Computed values

PBEsol run on Ni7Zn (Fm-3m) finished: bulk modulus = 215 GPa